DFT results

1. Ruddlesden-Popper Sr₂SnO₄ (I4/mmm, tetragonal): PET-OMAD-S (machine-learned potential) unit cell volume 206.2 Å³, number of atoms in the cell 14, volume per atom 14.73 Å³
2. orthorhombic MoBr₂Cl (Fddd, orthorhombic): r²SCAN+U+rVV10 unit cell volume 1781 Å³, number of atoms in the cell 64
3. cubic copper cobalt telluride (CuCo₅Te₈) (F4̄3m, cubic): PET-OMat-S (machine-learned potential) unit cell volume (Z = 4) 1207 Å³
4. KAgO2 (Cmcm): r2SCAN unit cell volume (16 atoms) 298.8 Å³
5. trigonal CsY₂AsTe₂ (P3̄m1, trigonal): r²SCAN+rVV10 unit cell volume 199.1 Å³, number of atoms in the cell 6
6. GeSe3 (P21/c): r²SCAN+rVV10 unit cell volume (Z = 4) 499.2 Å³, volume per atom 31.20 Å³
7. tetragonal Cd₄SeSPo₂ (I4̄, tetragonal): LAK unit cell volume (16 atoms) 547.6 Å³, volume per atom 34.23 Å³
8. rhombohedral indium gallium aluminum phosphide (InGaAl₃P₅) (R3m, rhombohedral): r2SCAN unit cell volume (hexagonal axes) 642.8 Å³, number of atoms in the cell 30
9. orthorhombic Mn-Al-In compound MnAlIn (Imma, orthorhombic): PBEsol (remark: not the ground state) unit cell volume 214.8 Å³, number of atoms in the cell 12
10. KBiMgI6 (P312): r²SCAN+rVV10 unit cell volume (Z = 1) 381.2 Å³
11. rhombohedral TlSbF₆ (R3̄, rhombohedral): r²SCAN+SOC unit cell volume (hexagonal axes) 386.3 Å³, number of formula units Z 3, volume per atom 16.10 Å³
12. In2NP (P3m1): PBEsol unit cell volume 80.48 Å³, number of formula units Z 1
13. SmHfSi (I4/mmm): PBE unit cell volume (Z = 4) 286.5 Å³
14. tellurite (TeO₂): r2SCAN unit cell volume (24 atoms) 382.3 Å³
15. rhombohedral potassium ruthenium bismuth oxide (KRuBi₂O₆) (R3, rhombohedral): PET-OMat-S (machine-learned potential) unit cell volume (hexagonal axes, 30 atoms) 475.8 Å³
16. orthorhombic lithium scandium oxide (LiSc₂O₃) (Cmmm, orthorhombic): r2SCAN unit cell volume (24 atoms) 244.1 Å³